DFT results

Calculations on Ti on Hf's site next to interstitial H in HfZrO4 (space group Pc) (an ordered alloy) with PBE0 yield a binding energy (positive if they attract) (Ti_Hf(+1) + H_i(+1) → Ti_Hf–H_i(+2)) of 0.14 eV, a binding energy (positive if they attract) (Ti_Hf(0) + H_i(+1) → Ti_Hf–H_i(+1)) of 0.15 eV, a binding energy (positive if they attract) (Ti_Hf(-1) + H_i(+1) → Ti_Hf–H_i(0)) of 0.50 eV, a binding energy (positive if they attract) (Ti_Hf(-1) + H_i(-1) → Ti_Hf–H_i(-2)) of 0.01 eV and a binding energy (positive if they attract) (Ti_Hf(-2) + H_i(-1) → Ti_Hf–H_i(-3)) of -0.01 eV.
Calculations on InY3O (space group Pm-3m, cubic) with MACE-MPA-0 (machine-learned potential) yield a bulk modulus of 71 GPa.
When Tl3PS4 (Pnma) is measured, the band gap is 2.0 eV (from S K emission and absorption edges, error 0.2 eV, X-ray emission and absorption). Calculations on Tl3PS4 (space group Pnma, orthorhombic) (based on the r²SCAN-rVV10 crystal structure) with r2SCANh yield a calculated least direct gap of 2.74 eV.
Calculations on Ni3Mo2O11Se (space group P-1, triclinic) with r2SCAN+U shifted to the HSE06 gap yield a refractive index at long wavelengths of 2.20, an electronic permittivity of 4.83, a refractive index at 589 nm of 2.28, a birefringence at long wavelengths of 0.074, a birefringence at 589 nm of 0.081 and a Abbe number of 20.
With r2SCAN, we obtain for SnPtPd2 (space group P4/mmm, tetragonal) a mean Bader basin volume (Pd) of 15.6 Å³, a mean Bader basin volume (Pt) of 18.5 Å³ and a mean Bader basin volume (Sn) of 14.7 Å³.
With r2SCAN+U, we obtain for CoCuNa2F6 (space group P2_1/c, monoclinic) an other spins edge below the valence band top of 0.68 eV and an other spins edge above the conduction band bottom of 2.44 eV.
Calculations on Pt2RhCr (space group P4/mmm, tetragonal) with r2SCAN + spin-orbit coupling yield a spin magnetisation of 0.48 T.
With r2SCAN, we obtain for KGe3TaO9 (space group P-6c2, hexagonal) an electron density of states mass of 0.63 m_e, an effective density of conduction states at 300 K of 1.3e+19 per cm³, a distance to the next conduction band of 0.55 eV, a hole mass of 3.6 m_e, a hole density of states mass of 8.5 m_e and an effective density of valence states at 300 K of 6.2e+20 per cm³.
Calculations on CuRu5Si4 (space group P4/mmm, tetragonal) with r2SCAN yield a shear modulus of 101 GPa, a Young's modulus of 269 GPa, a Poisson ratio of 0.33, a density of 9.09 g/cm³, a hydrostatic bulk modulus of 256 GPa and a universal anisotropy index of 0.43.
With r2SCAN+rVV10 shifted to the HSE06 gap, we obtain for MgGa2Br8 (space group C2/m) an onset of direct absorption at 1 per μm of 4.32 eV, a calculated onset above band gap of 0.08 eV, an onset of direct absorption at 10 per μm of 5.17 eV, a direct absorption at 589 nm of 0.00 per μm and an efficiency of an ideal solar cell 0.5 μm thick by direct absorption of 0.0 %.
Calculations on CaGeF6 (space group R-3, rhombohedral) with r2SCAN yield an energy above hull of 0.0 meV/atom, a cohesive energy of 4.71 eV/atom and a density of 3.28 g/cm³.
With r2SCAN + spin-orbit coupling, we obtain for Ga3PTe3 (space group Cm) (remark: The undoped crystal's own electrons and holes change the coefficient by 10 μV/K or more up to 10¹⁹ per cm³ at 300 K, up to 10²⁰ at 600 K and up to 10²⁰ at 900 K, and the second set's often at heavier doping and lower temperature too. Those values, of which some even have their sign reversed, hang on the gap, and on giving electrons and holes the same relaxation time. r2SCAN usually makes a gap too narrow. HSE06 gives these bands a gap of 0.38 eV) a undoped Seebeck coefficient (third, 300 K) of -201 μV/K, a undoped Seebeck coefficient (third, 600 K) of -234 μV/K and a undoped Seebeck coefficient (third, 900 K) of -224 μV/K.